DFT results

Calculations on YCo<sub>2</sub>Ni<sub>2</sub>Sn [Cmmm, #65] with DFT (PBEsol) yield a unit cell volume (Z = 2) of 176.2 Å³.